CaAu<sub>3</sub>Bi in Cmcm / r²SCAN / ρ × λ (worst axis) 20.4 ×10⁻¹⁶ Ω m²